Simulation summary

B3PW91 run on Cs3SbTe3 (R3m) finished: volume of the conventional unit cell (hexagonal axes, Z = 3) = 1063 Å³
r²SCAN+rVV10 run on PdTeS (P3m1) finished: volume of the conventional unit cell = 61.14 Å³, number of formula units Z = 1
HSE12s run on CaLu2AlO (P4/mmm) finished: volume of the conventional unit cell (Z = 1) = 102.0 Å³, volume per atom = 20.39 Å³
HSE06 run on Nb2TaN (C2/m) finished: volume of the conventional unit cell (8 atoms) = 117.7 Å³, volume per atom = 14.71 Å³